{"compound": "monoclinic C₁₂H₈CuI₂N₂O₄", "space_group": "P2₁/c, #14", "method": "r2SCAN+rVV10", "energy above hull [meV/atom]": 254, "cohesive energy [eV/atom]": 5.05, "density [g/cm³]": 2.46, "formation energy with spin-orbit coupling [eV/atom]": -0.244}
{"compound": "Hf2Mn3Ir", "space_group": "R-3m", "system": "(01-12) surface", "method": "r²SCAN", "surface energy [J/m²]": 2.4}
{"compound": "monoclinic barium thiosilicate", "space_group": "P2₁/m, #11", "method": "PBEsol", "lowest optical phonon at the zone centre (negative if imaginary) [cm⁻¹]": 57.25, "mean electronic relative permittivity": 5.080, "long-wavelength refractive index (mean over directions)": 2.254}
{"compound": "tetragonal BaCaF₄", "space_group": "I4₁/amd, #141", "method": "PET-MAD-S 1.6 (machine-learned potential)", "elastic constant C44 [GPa]": 21.51, "Poisson's ratio (Hill average)": 0.350, "longitudinal speed of sound in a polycrystal [km/s]": 4.895, "transverse speed of sound in a polycrystal [km/s]": 2.349, "elastic Debye temperature [K]": 308.9}
{"compound": "monoclinic lead selenite", "space_group": "P2₁/c, #14", "method": "r²SCAN", "calculated least direct gap [eV]": 3.86, "calculated band gap with spin-orbit coupling [eV]": 3.46, "measured": "PbSeO3 (P21/m): band gap 3.17 eV"}
{"compound": "orthorhombic Tl₂SeS", "space_group": "Fmmm, #69", "method": "r²SCAN", "energy of formation [eV per atom]": -0.3}
{"compound": "hexagonal Ta₆NiSn₂", "space_group": "P-62m, #189", "method": "r²SCAN", "remark": "metallic, and in good metals electrons carry most of the heat", "bulk over shear modulus": 2.58, "longitudinal sound speed [km/s]": 4.46, "transverse sound speed [km/s]": 2.25, "mean sound speed [km/s]": 2.53, "Debye temperature [K]": 287, "minimum lattice thermal conductivity [W/(m K)]": 0.73}
{"compound": "Sr2NdTaO6", "space_group": "P21/c", "system": "Zr on Nd's site, in the growth that favours it most", "method": "r2SCAN with HSE06 band edges", "remark": "further charges may be stable", "formation energy with Fermi level in mid gap [eV]": -1.19}
{"compound": "cubic MgGa₃", "space_group": "Pm-3m, #221", "method": "PBEsol", "density of states within about 0.2 eV of the Fermi level [states/eV per atom]": 0.352, "Drude plasma energy (mean over directions) [eV]": 9.634, "resistivity times mean free path, ρλ (mean over directions) [10⁻¹⁶ Ω m²]": 7.438}
{"compound": "Sr2Ir3Zn2", "space_group": "C2/m", "system": "193Ir Mössbauer spectrum", "method": "r²SCAN", "mean isomer shift against Ir metal [mm/s]": 1.51}
{"compound": "cubic perovskite RbPbCl3", "space_group": "Pm-3m", "system": "holes", "method": "r2SCAN with spin–orbit coupling", "Seebeck coefficient at 600 K (doping 1e+18 per cm³) [μV/K]": 360, "Seebeck coefficient at 600 K (doping 1e+19 per cm³) [μV/K]": 177, "Seebeck coefficient at 600 K (doping 1e+20 per cm³) [μV/K]": 62}
{"compound": "Bi2AlSe4Br", "space_group": "C2/m", "method": "r2SCAN+rVV10", "electrons per atom (filled shells, Br 4p)": 5.5, "band centre from the valence band top (filled shells, Br 4p) [eV]": -1.99}
{"compound": "tetragonal Sr₂AlO₃F", "space_group": "P4/nmm, #129", "system": "holes in the valence band", "method": "HSE06 with spin–orbit coupling", "highest power factor over relaxation time (300 K) [×10¹⁰ W/(m K² s)]": 8.7, "highest power factor over relaxation time (600 K) [×10¹⁰ W/(m K² s)]": 16, "highest power factor over relaxation time (900 K) [×10¹⁰ W/(m K² s)]": 24}
{"compound": "monoclinic AgHg₂InSe₄", "space_group": "Cm, #8", "method": "r²SCAN", "shear modulus [GPa]": 13, "Young's modulus [GPa]": 36}
{"compound": "hexagonal nickel carbodiimide", "space_group": "P6₃/mmc, #194", "method": "HSE06", "electronic permittivity": 5.47, "refractive index": 2.34, "birefringence": 1.068, "reflectance below the gap": 0.161, "electronic polarisability [Å³ per formula unit]": 5.60}
{"compound": "rhombohedral Ta₄Se₃S₅", "space_group": "R3m, #160", "method": "TM", "remark": "doubtful: it includes the strain energy of another functional's geometry", "energy relative to the Cm order with 58% unlike pairs [meV/atom]": 1.645}